## C₈H₁₃F₂N₃O₃S [P2₁]
r2SCAN+rVV10 results
electrons per atom (filled shells, N 2p): 3.4
band centre from the valence band top (filled shells, N 2p): -5.93 eV
electrons per atom (filled shells, S 3p): 4.0
band centre from the valence band top (filled shells, S 3p): -2.11 eV
electrons per atom (filled shells, F 2p): 5.7
band centre from the valence band top (filled shells, F 2p): -3.29 eV